Crystal	Space group	Functional	Result
FeCoPt2	#123	r2SCAN meta-GGA	energy above hull 0.0 meV/atom; cohesive energy 5.48 eV/atom; states at Fermi level 0.42 per eV per atom; unenhanced Sommerfeld coefficient 3.96 mJ/(mol K²); density 15.36 g/cm³; formation energy with spin-orbit coupling -0.280 eV/atom
MoCrB	#51	r2SCAN meta-GGA	energy above hull 59 meV/atom; cohesive energy 5.40 eV/atom; states at Fermi level 0.44 per eV per atom; unenhanced Sommerfeld coefficient 3.09 mJ/(mol K²); density 8.21 g/cm³
ScMn6Ge6	Immm	r2SCAN meta-GGA	energy above hull 20 meV/atom; cohesive energy 3.86 eV/atom; states at Fermi level 0.40 per eV per atom; unenhanced Sommerfeld coefficient 12.1 mJ/(mol K²); density 7.33 g/cm³
Sr3Ag2Zn2P4	P-3m1	r2SCAN meta-GGA	energy above hull 29 meV/atom; cohesive energy 3.35 eV/atom; states at Fermi level 0.03 per eV per atom; unenhanced Sommerfeld coefficient 0.9 mJ/(mol K²); density 4.97 g/cm³
Hf3IrAl3Ge2	#189	r2SCAN meta-GGA	energy above hull 79 meV/atom; cohesive energy 5.68 eV/atom; states at Fermi level 0.57 per eV per atom; unenhanced Sommerfeld coefficient 12.06 mJ/(mol K²); density 10.34 g/cm³; formation energy with spin-orbit coupling -0.713 eV/atom
Pt3CuZn6	#11	r2SCAN meta-GGA	energy above hull 52 meV/atom; cohesive energy 3.39 eV/atom; states at Fermi level 0.27 per eV per atom; unenhanced Sommerfeld coefficient 6.5 mJ/(mol K²); density 12.49 g/cm³; formation energy with spin-orbit coupling -0.395 eV/atom
ZrTi3As4	P3m1	r2SCAN meta-GGA	energy above hull 9 meV/atom; cohesive energy 5.02 eV/atom; states at Fermi level 0.44 per eV per atom; unenhanced Sommerfeld coefficient 8.32 mJ/(mol K²); density 6.14 g/cm³
TaIr5Al4	#123	r2SCAN meta-GGA	energy above hull 0.0 meV/atom; cohesive energy 6.79 eV/atom; states at Fermi level 0.17 per eV per atom; unenhanced Sommerfeld coefficient 4.1 mJ/(mol K²); density 14.97 g/cm³; formation energy with spin-orbit coupling -0.971 eV/atom
TiTaNi14	#123	r2SCAN meta-GGA	energy above hull 33 meV/atom; cohesive energy 5.03 eV/atom; states at Fermi level 0.74 per eV per atom; unenhanced Sommerfeld coefficient 28.0 mJ/(mol K²); density 9.77 g/cm³; formation energy with spin-orbit coupling -0.170 eV/atom
Hf2ZnAl5	#55	r2SCAN meta-GGA	energy above hull 9 meV/atom; cohesive energy 4.44 eV/atom; states at Fermi level 0.28 per eV per atom; unenhanced Sommerfeld coefficient 5.28 mJ/(mol K²); density 7.00 g/cm³; formation energy with spin-orbit coupling -0.422 eV/atom
Hg2AuInS4	#121	r2SCAN+rVV10	energy above hull 106 meV/atom; cohesive energy 2.81 eV/atom; states at Fermi level 0.006 per eV per atom; unenhanced Sommerfeld coefficient 0.120 mJ/(mol K²); density 7.07 g/cm³; formation energy with spin-orbit coupling -0.284 eV/atom
Y3MgPd2	P4/mmm	r2SCAN meta-GGA	energy above hull 47 meV/atom; cohesive energy 4.33 eV/atom; states at Fermi level 0.71 per eV per atom; unenhanced Sommerfeld coefficient 10.02 mJ/(mol K²); density 5.91 g/cm³
Pd2In3	P-3m1	r2SCAN meta-GGA	energy above hull 0.0 meV/atom; cohesive energy 3.63 eV/atom; states at Fermi level 0.27 per eV per atom; unenhanced Sommerfeld coefficient 3.15 mJ/(mol K²); density 9.27 g/cm³
Ba3RuO7	#127	r2SCAN meta-GGA	energy above hull 136 meV/atom; cohesive energy 4.95 eV/atom; states at Fermi level 0.18 per eV per atom; unenhanced Sommerfeld coefficient 4.6 mJ/(mol K²); density 6.04 g/cm³
Mg3Zr5	Pmm2	r2SCAN meta-GGA	energy above hull 54 meV/atom; cohesive energy 4.16 eV/atom; states at Fermi level 0.77 per eV per atom; unenhanced Sommerfeld coefficient 14.56 mJ/(mol K²); density 4.78 g/cm³
TiSnSe2	#194	r2SCAN meta-GGA	energy above hull 85 meV/atom; cohesive energy 4.14 eV/atom; states at Fermi level 0.40 per eV per atom; unenhanced Sommerfeld coefficient 3.76 mJ/(mol K²); density 5.63 g/cm³; formation energy with spin-orbit coupling -0.885 eV/atom